First-principles data

| crystal | symmetry | method | result |
|---|---|---|---|
| Sc3Cu2In4 | No. 12 | DFT (r2SCAN) | unit cell volume (Z = 2) 360.0 Å³ |
| Bi2TiAlO6 | No. 123 | revPBE | unit-cell volume (10 atoms) 120.3 Å³ |
| BeSiS3 | No. 20 | r2SCAN+rVV10 | unit cell volume (20 atoms) 359.4 Å³; volume per atom 17.97 Å³ |
| Ag5Sn | C2/m | WC | unit cell volume (Z = 2) 212.0 Å³ |
| RuIrCo2 | No. 123 | PET-OMat-S (machine-learned potential) | unit-cell volume (Z = 1) 49.56 Å³ |
| Li8HgCd3Cl16 | No. 12 | r2SCAN+rVV10 | cell volume 1242 Å³; number of atoms in the cell 56 |
| KBaTiTaO6 | R3m | DFT (r2SCAN) | cell volume (hexagonal axes) 385.8 Å³; number of formula units Z 3 |
| Cu4MoO5 | No. 82 | DFT (r2SCAN) | unit cell volume 272.4 Å³; number of atoms in the cell 20 |